Computed values

NaSeO2F (Cc) / r²SCAN / theoretical density: 3.42 g/cm³ / signed distance to the hull of all other phases (positive above): 33 meV/atom / cohesive energy: 3.60 eV per atom